Calculated properties

[PET-OMAD-S (machine-learned potential)] CdAl₂O₄ (cadmium aluminum oxide) (space group P4̄2m): volume of the unit cell = 91.85 Å³, number of atoms in the cell = 7
[r²SCAN] SmPt2Ge2 (space group P4/nmm): volume of the unit cell = 187.2 Å³, number of atoms in the cell = 10